With r²SCAN, we obtain for FePtV2 in P4/mmm, no. 123 a free-carrier plasma energy without interband screening of 5.21 eV, a minimum Drude plasma frequency over polarization directions of 4.57 eV, a lowest plasmon excitation energy of 12.31 eV, a −ε1/ε2 at 633 nm of 0.01, a fraction of incident sunlight absorbed by an opaque specimen of 36 % and a visible light transmittance of a 10 nm film of 19 %. With r²SCAN, we obtain for Cu2TaZn in P4mm, no. 99 a free-carrier plasma energy without interband screening of 6.22 eV, a minimum Drude plasma frequency over polarization directions of 5.85 eV, a lowest plasmon excitation energy of 15.42 eV, a −ε1/ε2 at 633 nm of 0.57, a fraction of incident sunlight absorbed by an opaque specimen of 36 % and a visible light transmittance of a 10 nm film of 40 %. Calculations on Co3Pt in Pmmn, no. 59 with r²SCAN yield a free-carrier plasma energy without interband screening of 5.48 eV, a minimum Drude plasma frequency over polarization directions of 5.36 eV, a −ε1/ε2 at 633 nm of 0.27, a fraction of incident sunlight absorbed by an opaque specimen of 31 %, a visible light transmittance of a 10 nm film of 12 % and a width of the energy range where the principal components of Re ε differ in sign of 0.00 eV. Calculations on Rh2SbSc in I4/mmm, no. 139 with r²SCAN yield a free-carrier plasma energy without interband screening of 2.87 eV, a minimum Drude plasma frequency over polarization directions of 1.86 eV, a lowest plasmon excitation energy of 13.40 eV, a fraction of incident sunlight absorbed by an opaque specimen of 48 %, a visible light transmittance of a 10 nm film of 23 % and a width of the energy range where the principal components of Re ε differ in sign of 0.00 eV. With r²SCAN, we obtain for HfMn2Nb in P4/mmm, no. 123 a free-carrier plasma energy without interband screening of 2.84 eV, a minimum Drude plasma frequency over polarization directions of 2.03 eV, a lowest plasmon excitation energy of 16.34 eV, a fraction of incident sunlight absorbed by an opaque specimen of 40 %, a visible light transmittance of a 10 nm film of 11 % and a width of the energy range where the principal components of Re ε differ in sign of 0.00 eV. Calculations on Ge3Ta5 in I4/mcm, no. 140 with r²SCAN yield a free-carrier plasma energy without interband screening of 2.55 eV, a minimum Drude plasma frequency over polarization directions of 2.32 eV, a lowest plasmon excitation energy of 21.66 eV, a fraction of incident sunlight absorbed by an opaque specimen of 45 %, a visible light transmittance of a 10 nm film of 20 % and a width of the energy range where the principal components of Re ε differ in sign of 0.00 eV. With r²SCAN, we obtain for GaPt2Rh in Fmmm, no. 69 a free-carrier plasma energy without interband screening of 3.52 eV, a minimum Drude plasma frequency over polarization directions of 3.26 eV, a lowest plasmon excitation energy of 22.06 eV, a fraction of incident sunlight absorbed by an opaque specimen of 36 %, a visible light transmittance of a 10 nm film of 14 % and a width of the energy range where the principal components of Re ε differ in sign of 0.00 eV. With r²SCAN, we obtain for Rh4ScSn6 in I-42m, no. 121 a free-carrier plasma energy without interband screening of 2.91 eV, a lowest plasmon excitation energy of 14.44 eV, a fraction of incident sunlight absorbed by an opaque specimen of 51 %, a visible light transmittance of a 10 nm film of 21 %, a width of the energy range where the principal components of Re ε differ in sign of 0.00 eV and an average imaginary part of the interband relative permittivity (800–2500 nm) of 21. Calculations on Al3Ca7N2 in Cmmm, no. 65 with r²SCAN yield a free-carrier plasma energy without interband screening of 3.12 eV, a minimum Drude plasma frequency over polarization directions of 2.47 eV, a lowest plasmon excitation energy of 10.77 eV, a fraction of incident sunlight absorbed by an opaque specimen of 60 %, a visible light transmittance of a 10 nm film of 39 % and a width of the energy range where the principal components of Re ε differ in sign of 0.00 eV. With r²SCAN, we obtain for Sc2Sn5 in Pmmn, no. 59 a free-carrier plasma energy without interband screening of 4.41 eV, a minimum Drude plasma frequency over polarization directions of 2.74 eV, a lowest plasmon excitation energy of 14.26 eV, a −ε1/ε2 at 633 nm of 0.36, a fraction of incident sunlight absorbed by an opaque specimen of 33 % and a visible light transmittance of a 10 nm film of 19 %. With r²SCAN, we obtain for C2SbSc4Si in P-6m2, no. 187 a free-carrier plasma energy without interband screening of 4.78 eV, a minimum Drude plasma frequency over polarization directions of 1.04 eV, a lowest plasmon excitation energy of 14.33 eV, a −ε1/ε2 at 633 nm of 0.09, a fraction of incident sunlight absorbed by an opaque specimen of 46 % and a visible light transmittance of a 10 nm film of 32 %. With r²SCAN, we obtain for TaW8 in I4/mmm, no. 139 a free-carrier plasma energy without interband screening of 6.49 eV, a minimum Drude plasma frequency over polarization directions of 6.41 eV, a fraction of incident sunlight absorbed by an opaque specimen of 38 %, a visible light transmittance of a 10 nm film of 19 %, a width of the energy range where the principal components of Re ε differ in sign of 0.00 eV and an average imaginary part of the interband relative permittivity (800–2500 nm) of 28. Calculations on AsCo2 in P-62m, no. 189 with r²SCAN yield a free-carrier plasma energy without interband screening of 1.44 eV, a minimum Drude plasma frequency over polarization directions of 1.22 eV, a lowest plasmon excitation energy of 21.72 eV, a fraction of incident sunlight absorbed by an opaque specimen of 45 %, a visible light transmittance of a 10 nm film of 20 % and a width of the energy range where the principal components of Re ε differ in sign of 0.00 eV. Calculations on Hf4N3Zn in P63/mmc, no. 194 with r²SCAN yield a free-carrier plasma energy without interband screening of 3.27 eV, a minimum Drude plasma frequency over polarization directions of 2.97 eV, a lowest plasmon excitation energy of 15.44 eV, a −ε1/ε2 at 633 nm of 0.31, a fraction of incident sunlight absorbed by an opaque specimen of 37 % and a visible light transmittance of a 10 nm film of 25 %. Calculations on ordered BaCu2Sn0.5Ge1.5 in P-4m2, no. 115 with r²SCAN yield a free-carrier plasma energy without interband screening of 4.92 eV, a minimum Drude plasma frequency over polarization directions of 3.74 eV, a lowest plasmon excitation energy of 12.34 eV, a −ε1/ε2 at 633 nm of 0.52, a fraction of incident sunlight absorbed by an opaque specimen of 41 % and a visible light transmittance of a 10 nm film of 47 %. Calculations on V2GaN in R3m with r²SCAN yield a free-carrier plasma energy without interband screening of 3.40 eV, a minimum Drude plasma frequency over polarization directions of 2.12 eV, a lowest plasmon excitation energy of 16.59 eV, a fraction of incident sunlight absorbed by an opaque specimen of 45 %, a visible light transmittance of a 10 nm film of 26 % and a width of the energy range where the principal components of Re ε differ in sign of 0.00 eV.